Within hybrid DFT (HSE06), BaSrTa2N2Se4 (I4mm, no. 107) is found to have a calculated lowest direct band-gap energy E_dir of 0.680 eV.
C13H18ClNO2S (P-1) was studied in r²SCAN+rVV10, where its d_NN(H–N) equals 1.02 angstrom, its d_NN(C–H) equals 1.08 angstrom, its smallest carbon–carbon separation d_min equals 1.38 angstrom, its d_NN(O–S) equals 1.44 angstrom and its d_NN(C–Cl) equals 1.82 angstrom.